Computed values

zinc-blende Ge<sub>0.5</sub>Si<sub>0.5</sub> (F-43m, no. 216) / r2SCAN, Reuss's bound at 300 K / bulk modulus in the Reuss approximation at T = 300 K from the r2SCAN meta-GGA 82.3 GPa
LuAlO<sub>3</sub> (Pnma, no. 62) / r2SCAN, Reuss's bound at 300 K / bulk modulus in the Reuss approximation at T = 300 K from the r2SCAN meta-GGA 212.5 GPa
alpha-Ba<sub>2</sub>ZrF<sub>8</sub> / r2SCAN, Reuss's bound at 300 K / bulk modulus in the Reuss approximation at T = 300 K from the r2SCAN meta-GGA 45.7 GPa